Simulation summary

formula & symmetry & functional & result \\
\hline
tetragonal FeLi6Br6Cl2 & I4/mmm & r²SCAN+U shifted to the HSE06 gap & onset of direct absorption at 10 per μm 5.25 eV; direct absorption at 589 nm 0.00 per μm; efficiency of an ideal solar cell 0.5 μm thick by direct absorption 0.0 % \\
triclinic C7H5BrO3 & P-1 & r²SCAN+rVV10 shifted to the HSE06 gap & onset of direct absorption at 1 per μm 3.67 eV; theoretical onset above band gap 0.06 eV; onset of direct absorption at 10 per μm 3.82 eV; direct absorption at 589 nm 0.00 per μm; efficiency of an ideal solar cell 0.5 μm thick by direct absorption 0.6 % \\